{"compound": "Zr3Te", "space_group": "I-4", "method": "r²SCAN", "magnetic moment per formula unit [μB]": 0.00}
{"compound": "Mg2Ni3Be", "space_group": "R-3m", "method": "r²SCAN", "magnetic moment per formula unit [μB]": 0.00}
{"compound": "tetragonal Sr2InTcO6", "space_group": "P4/m, tetragonal", "method": "r²SCAN", "magnetic moment per formula unit [μB]": 0.00}
{"compound": "Ca2CoPt3", "space_group": "R-3m", "method": "HSE06", "remark": "not the ground state", "magnetic moment per formula unit [μB]": 1.91}
{"compound": "Ba2LaIn4B4N4", "space_group": "P-6m2", "method": "r²SCAN", "remark": "the magnetic order is undecided", "magnetic moment per formula unit [μB]": 0.74}
{"compound": "monoclinic Li2Co2SnS5", "space_group": "C2, monoclinic", "method": "r²SCAN", "magnetic moment per formula unit [μB]": 0.00}
{"compound": "monoclinic LaGa3O6", "space_group": "P2_1/c, monoclinic", "method": "r²SCAN", "magnetic moment per formula unit [μB]": 0.00}
{"compound": "Sr2CuO3", "space_group": "Immm", "method": "r²SCAN", "magnetic moment per formula unit [μB]": 0.00}
{"compound": "monoclinic KLiRa7Ni7C16", "space_group": "Pm, monoclinic", "method": "r²SCAN", "magnetic moment per formula unit [μB]": 0.00}
{"compound": "orthorhombic potassium pentachlorooxomolybdate(V) (K2MoOCl5)", "space_group": "Pnma, orthorhombic", "method": "r2SCAN+rVV10", "magnetic moment per formula unit [μB]": 0.00}
{"compound": "cubic MnGa4", "space_group": "Im-3m, cubic", "method": "HSE06", "remark": "in its own antiferromagnetic order", "magnetic moment per formula unit [μB]": 0.00}
{"compound": "MgSiO3", "space_group": "Pbcn", "method": "r²SCAN", "magnetic moment per formula unit [μB]": 0.00}
{"compound": "ThRu4Si6", "space_group": "I-42m", "method": "r2SCAN+rVV10", "magnetic moment per formula unit [μB]": 0.00}
{"compound": "orthorhombic Ti6SnN3", "space_group": "Cmc2_1, orthorhombic", "method": "r²SCAN", "magnetic moment per formula unit [μB]": 0.00}
{"compound": "NH4PBr4", "space_group": "P-1", "method": "r2SCAN+D4", "magnetic moment per formula unit [μB]": 0.00}
{"compound": "orthorhombic SrEuZnTe3", "space_group": "Cmcm, orthorhombic", "method": "r2SCAN+rVV10", "magnetic moment per formula unit [μB]": 7.00}